Crystal & Space group & Theory & Result \\
\hline
monoclinic SnSiO4 & P2, #3 & PBE & conventional cell volume 285.5 Å³; number of formula units Z 3; volume per atom 15.86 Å³ \\
ZrTe2 & P-3m1 & PBE+D3(BJ) & unit cell volume (3 atoms) 85.07 Å³ \\
CoNiAl2 & P4/mmm & r2SCAN & unit cell volume 46.40 Å³; number of atoms in the cell 4 \\
tetragonal Al4CoCa2Ge2 & I4/mmm, #139 & r2SCAN & unit cell volume 338.8 Å³; number of atoms in the cell 18 \\